Zn2BF4As (No. 9) by r2SCAN+rVV10 => magnetic moment per atom 0.00 μB per atom
Cu3Cd3TeS3Se2 (No. 8) by SevenNet-l3i5 (machine-learned potential) => Voigt–Reuss–Hill shear modulus 10.50 GPa, VRH-averaged elastic modulus E 29.56 GPa, Poisson's ratio from the Hill-averaged bulk and shear moduli 0.408, longitudinal acoustic velocity (polycrystalline average) 3.587 km s⁻¹, transverse sound velocity v_t of the polycrystalline aggregate 1.414 km s⁻¹, Debye temperature Θ_D from the average sound velocity 165.4 K
Au2SrSiTe4 (No. 23) by r2SCAN+rVV10 => D_calc 6.80 g cm⁻³
Ca3BN3 (No. 123), Li at the Ca position, site 2h at 0.5 0.5 0.28, in the growth that favours it most by r2SCAN with HSE06 band edges (remark: further charges may be stable) => formation energy (charge 0, Fermi level at VBM) 1.01 eV, formation energy (charge -1, Fermi level at VBM) 1.30 eV
HfTi2Ga4 (Immm) by vdW-DF => DOS near E_F (about ±0.2 eV) 0.489 states/eV per atom
Ca-Pd-In compound Ca5Pd2In (No. 140), (110) slab, outermost layer Pd, subsurface 2 Ca and, on the other side, outermost layer Ca4Pd2, subsurface Pd by r2SCAN => averaged surface energy E_surf 0.84 J m-2, average isotropic surface stress (positive = tensile) 0.0 N/m
double perovskite TaYbBa2O6 by r2SCANh => theoretical band gap 3.37 eV
Ca-Li-Sn compound CaLiSn (No. 139) by r2SCAN+SOC => DOS near E_F (about ±0.2 eV) 0.496 states/eV per atom
ZrTi3Ni8 (Immm) by PET-OMat-S (machine-learned potential) => Debye temperature Θ_D from the average sound velocity 339.2 K
magnesium copper antimonide MgCu4Sb2 (No. 136) by r2SCAN => average Bader volume of Mg 6.7 Å^3, average Bader volume of Cu 14.3 Å^3, average Bader volume of Sb 29.4 Å^3
Na2ZrSe3 (C2/m) by r2SCAN + spin-orbit coupling => Seebeck coefficient along the most conductive principal axis at 900 K without doping 228 uV/K, S (undoped, second-best conducting axis, 900 K) 296 uV/K, thermoelectric power of the undoped crystal along its least conducting principal axis at 900 K -128 uV/K
benitoite-type CaKP3O9 by r2SCAN => hole eff. mass (ab plane) 13 m_e, hole effective mass along c 1.9 m_e
Nb-Ir-Pd compound Nb2IrPd (No. 123) by r2SCAN => electron occupation of the 4d subshell per niobium atom 4.2, niobium 4d band centre (filled states only, Fermi level at zero) -2.49 eV, electron occupation of the 5d subshell per iridium atom 7.8, iridium 5d band centre (filled states only, Fermi level at zero) -3.46 eV, electron occupation of the 4d subshell per palladium atom 9.2, palladium 4d band centre (filled states only, Fermi level at zero) -3.66 eV
magnesium gallium silicide Mg6GaSi2 (No. 71) by r2SCAN => width of the hyperbolic frequency range 0.00 eV, avg. Im ε_inter for λ from 800 to 2500 nm 51
MoZn8P8Se7S16 (No. 8) by r2SCAN+D4 => formation enthalpy -0.40 eV per atom
radium strontium neptunium oxide Ra2SrNpO6 (No. 14) by r2SCAN+U => mean Bader effective charge Q_B of Ra 1.63 e, mean Bader effective charge Q_B of Sr 1.60 e, mean Bader effective charge Q_B of Np 2.77 e, mean Bader effective charge Q_B of O -1.27 e
CdBeS2 (Pna21), interstitial Be by r2SCAN with HSE06 band edges => number of singly occupied orbitals in the +2 charge state 0.00, number of singly occupied orbitals in the +1 charge state 1, number of singly occupied orbitals in the 0 charge state 0.00, number of singly occupied orbitals in the -1 charge state 1
strontium magnesium arsenide SrMg2As2 (No. 164), on the lattice of SrMg2P2 by B3LYP => theoretical direct band gap 3.122 eV
vanadium aluminum nitride V2AlN (No. 194) by r2SCAN => D_calc 5.08 g cm⁻³, formation energy ΔE_cp relative to the most competing phases 33 meV/atom, cohesive energy 5.32 eV per atom, Fermi-level density of states 0.50 per eV per atom
ordered W0.5Mo0.5Se2 (No. 187), W-on-Mo antisite, in the growth that favours it most by r2SCAN+rVV10 with HSE06 band edges => formation energy (charge 0, Fermi level at VBM) 0.02 eV
mercury iridium fluoride Hg2IrF8 (No. 12) by HSE06 => size of the largest magnetic moment inside any iridium atomic sphere 0.53 μ_B
marcasite iron ditelluride (No. 58), (101) slab, no spin by r2SCAN => E_surf 0.66 J m-2
Ti4TaRu (C2/m) by r2SCAN => atomic volume 16.3 Å³/atom
Pmc21 AlGaN2(100) [wurtzite (11-20)] on F-43m ZnSe(110) by r2SCAN+rVV10 with HSE06 band edges => band offset VBM(AlGaN2) − VBM(ZnSe) -0.85 eV, band offset CBM(AlGaN2) − CBM(ZnSe) 1.20 eV